{"formula": "AlB2N2P", "sg": "P3m1, no. 156", "xc": "DFT (LDA)", "cell volume (12 atoms) [Å³]": 121.0, "volume per atom [Å³]": 10.08}
{"formula": "CuAl2VN4", "sg": "I-42m, no. 121", "xc": "DFT-r2SCAN", "cell volume [Å³]": 170.4, "number of atoms in the cell": 16}
{"formula": "ordered Ba0.25Ca1.75NBr", "sg": "R3m, no. 160", "xc": "DFT-r2SCAN", "cell volume (hexagonal axes) [Å³]": 1039, "number of atoms in the cell": 48}
{"formula": "TaMo7", "sg": "P4/mmm, no. 123", "xc": "PET-MAD-S 1.6 (machine-learned potential)", "cell volume (Z = 1) [Å³]": 128.0}
{"formula": "cadmium tetraphosphide", "sg": "P21/c, no. 14", "xc": "revTPSS", "cell volume [Å³]": 205.1, "number of atoms in the cell": 10, "volume per atom [Å³]": 20.51}
{"formula": "Mo2Si", "sg": "I4/mcm, no. 140", "xc": "DFT-r2SCAN", "cell volume [Å³]": 173.2, "number of formula units Z": 4}
{"formula": "BiSnTe3", "sg": "R-3", "xc": "r2SCAN+rVV10", "cell volume (hexagonal axes) [Å³]": 1072, "number of formula units Z": 6}
{"formula": "In4PAsBiSb", "sg": "Pm, no. 6", "xc": "DFT-PBEsol", "cell volume (Z = 1) [Å³]": 250.2}